{"compound": "YRh2Ga3", "space_group": "Cmcm, #63", "method": "r2SCAN meta-GGA", "resistivity × MFP, worst axis [×10⁻¹⁶ Ω m²]": 21.1}
{"compound": "Hf2CrAl3", "space_group": "P63/mmc", "method": "r2SCAN meta-GGA", "resistivity × MFP, worst axis [×10⁻¹⁶ Ω m²]": 26.7, "spin polarization of the current [%]": 8}
{"compound": "Mg9In2Ga", "space_group": "P4/mmm, #123", "method": "r2SCAN meta-GGA", "resistivity × MFP, worst axis [×10⁻¹⁶ Ω m²]": 10.9}
{"compound": "Ba3YFe2O9", "space_group": "P-3m1, #164", "method": "r²SCAN+U", "resistivity × MFP, worst axis [×10⁻¹⁶ Ω m²]": 44.6, "spin polarization of the current [%]": 100}
{"compound": "CaPd6Al12", "space_group": "R-3m, #166", "method": "r2SCAN meta-GGA", "resistivity × MFP, worst axis [×10⁻¹⁶ Ω m²]": 47.1}
{"compound": "Hf3Pd2PtGa3", "space_group": "P-6, #174", "method": "r2SCAN meta-GGA", "resistivity × MFP, worst axis [×10⁻¹⁶ Ω m²]": 72.0}
{"compound": "Mg8In3", "space_group": "P-1", "method": "r2SCAN meta-GGA", "resistivity × MFP, worst axis [×10⁻¹⁶ Ω m²]": 19.1}
{"compound": "Pd3In2Ga2", "space_group": "Immm, #71", "method": "r2SCAN meta-GGA", "resistivity × MFP, worst axis [×10⁻¹⁶ Ω m²]": 19.3}
{"compound": "La6AuAs5", "space_group": "C2/m", "method": "r²SCAN+rVV10", "resistivity × MFP, worst axis [×10⁻¹⁶ Ω m²]": 58.1}
{"compound": "RhPt6Zn", "space_group": "P4/mmm, #123", "method": "r2SCAN meta-GGA", "resistivity × MFP, worst axis [×10⁻¹⁶ Ω m²]": 9.48, "spin polarization of the current [%]": 17}
{"compound": "YSc2Ru2", "space_group": "P4/mbm, #127", "method": "r2SCAN meta-GGA", "resistivity × MFP, worst axis [×10⁻¹⁶ Ω m²]": 22.9}
{"compound": "Ag4OF", "space_group": "P2/m, #10", "method": "r2SCAN meta-GGA", "resistivity × MFP, worst axis [×10⁻¹⁶ Ω m²]": 43.4, "spin polarization of the current [%]": 4}
{"compound": "Zr2Pt4AlSi3", "space_group": "P-4m2", "method": "r2SCAN meta-GGA", "resistivity × MFP, worst axis [×10⁻¹⁶ Ω m²]": 40.6}
{"compound": "Y2Ni2Si2C", "space_group": "C2/m, #12", "method": "r2SCAN meta-GGA", "resistivity × MFP, worst axis [×10⁻¹⁶ Ω m²]": 21.3}
{"compound": "V3RhC", "space_group": "C2/m, #12", "method": "r2SCAN meta-GGA", "resistivity × MFP, worst axis [×10⁻¹⁶ Ω m²]": 26.6}
{"compound": "Hf3Pt12Sn", "space_group": "P4/mmm", "method": "r2SCAN meta-GGA", "resistivity × MFP, worst axis [×10⁻¹⁶ Ω m²]": 254}
{"compound": "Y4ZrRh5", "space_group": "P4/mmm, #123", "method": "r2SCAN meta-GGA", "resistivity × MFP, worst axis [×10⁻¹⁶ Ω m²]": 19.3}
{"compound": "HfTi2Sn", "space_group": "Cmcm, #63", "method": "r2SCAN meta-GGA", "resistivity × MFP, worst axis [×10⁻¹⁶ Ω m²]": 41.1}
{"compound": "YMg3Pt2", "space_group": "Pmc21", "method": "r2SCAN meta-GGA", "resistivity × MFP, worst axis [×10⁻¹⁶ Ω m²]": 26.7}
{"compound": "La3MnFe8", "space_group": "R3m", "method": "r2SCAN meta-GGA", "resistivity × MFP, worst axis [×10⁻¹⁶ Ω m²]": 43.3, "spin polarization of the current [%]": 20}
{"compound": "ZrRh4Zn2Ga", "space_group": "P4/mmm, #123", "method": "r2SCAN meta-GGA", "resistivity × MFP, worst axis [×10⁻¹⁶ Ω m²]": 22.8}
{"compound": "Mg2RhPd9", "space_group": "P4/mmm, #123", "method": "r2SCAN meta-GGA", "resistivity × MFP, worst axis [×10⁻¹⁶ Ω m²]": 28.7}
{"compound": "Zr2Te3", "space_group": "C2/c, #15", "method": "r²SCAN+rVV10", "resistivity × MFP, worst axis [×10⁻¹⁶ Ω m²]": 36.7}
{"compound": "Ag3TeSe", "space_group": "R32, #155", "method": "r2SCAN meta-GGA", "resistivity × MFP, worst axis [×10⁻¹⁶ Ω m²]": 313}